* Al1 N1 (space group F-43m, #216): GGA-PBEsol unit cell volume 83.89 Å³, number of atoms in the cell 8, volume per atom 10.49 Å³
* Ag3 Au1 P2 Sb2 Sr4 (space group Imm2, #44): HSE12s unit cell volume 626.9 Å³, number of atoms in the cell 24
* Fe1 Ni3 Pd2 (space group P4mm, #99): MACE-MPA-0 (machine-learned potential) unit cell volume (Z = 1) 76.40 Å³
* MgLaSn (space group P63/mmc): r²SCAN unit cell volume 167.3 Å³, number of formula units Z 2
* Ba2CaAs2 (space group Ibam): HSE unit cell volume (Z = 4) 716.4 Å³, volume per atom 35.82 Å³
* Mg6Ge2Si (space group Immm): r²SCAN unit cell volume (Z = 2) 383.4 Å³
* Ag1 Co1 O2 (space group R-3m, #166): DFT-LDA unit cell volume (hexagonal axes) 120.4 Å³, number of formula units Z 3
* I2 S1 Sr2 (space group R-3m, #166): DFT-LDA unit cell volume (hexagonal axes, Z = 3) 511.1 Å³